DFT results

* BeO(10-10) on a BaAl2O4(0001) substrate: r2SCAN+rVV10 with HSE06 band edges valence band discontinuity ΔE_v (positive if higher in the film) 0.00125 eV, conduction band discontinuity ΔE_c (positive if higher in the film) 3.96 eV